| Formula | Symmetry | Method | Result |
|---|---|---|---|
| monoclinic Ca3MgNi2 | C2/m | r²SCAN+rVV10 | unit-cell volume (24 atoms) 639.1 Å³ |
| Ca2NCl | P63/mmc | HSE06 | unit cell volume 152.8 Å³; number of atoms in the cell 8 |
| orthorhombic YRhGa | Pnma | r²SCAN | volume of the conventional unit cell (Z = 4) 227.5 Å³ |
| orthorhombic TiCrN2 | Pmm2 | SevenNet-l3i5 (machine-learned potential) | cell volume (Z = 1) 35.45 Å³; volume per atom 8.864 Å³ |
| monoclinic NaGaBi | C2/m | PET-OMat-S (machine-learned potential) | unit cell volume 359.9 Å³; number of atoms in the cell 12 |
| orthorhombic AuGaSe2 | Ibam | r²SCAN+rVV10 | unit cell volume (16 atoms) 383.4 Å³; volume per atom 23.96 Å³ |
| trigonal Cu3In | P-3m1 | GGA-PBEsol | unit-cell volume 57.53 Å³; number of formula units Z 1 |
| zinc-blende FeN | F-43m | GGA-PBEsol | cell volume V 72.78 Å³; number of formula units Z 4; volume per atom 9.097 Å³ |
| monoclinic Ag4CuAl3 | P2/m | GGA-PBEsol | cell volume V (8 atoms) 123.7 Å³; volume per atom 15.47 Å³ |
| monoclinic KNiRuO4 | Pm | HSE06 | volume of the unit cell 97.65 Å³; number of formula units Z 1 |
| monoclinic LaPdAl | C2/m | GGA-PBEsol | volume of the unit cell 269.0 Å³; number of formula units Z 4 |
| tetragonal MnF4 | P4_32_12 | r²SCAN+U | cell volume 1858 Å³; number of atoms in the cell 80 |
| rhombohedral CdHgSSe | R3m | Stillinger-Weber (force field) | unit cell volume (hexagonal axes, 12 atoms) 316.4 Å³ |
| orthorhombic BiSb3Se6 | Pmn2_1 | PET-OMat-S+D3(BJ) (machine-learned potential) | cell volume 531.9 Å³; number of formula units Z 2; volume per atom 26.59 Å³ |
| tetragonal Ga3NP2 | I-4m2 | PET-OMat-S (machine-learned potential) | unit cell volume (12 atoms) 209.7 Å³ |
| monoclinic Pd2In | C2/m | PET-OMat-S (machine-learned potential) | unit cell volume 203.9 Å³; number of atoms in the cell 12 |